Al2Ga2MgO8Zn (space group Imm2, #44) by HSE → volume of the conventional unit cell 277.7 Å³, number of formula units Z 2, volume per atom 9.918 Å³
C2Co6NiY3 (space group P6_3/mmc, #194) by GGA-PBE → volume of the conventional unit cell 307.7 Å³, number of atoms in the cell 24